We ran HSEsol on Y2CoCrO6 (R-3) (remark: another spin order may be lower) and found that its total magnetic moment is 3.0 μB per formula unit.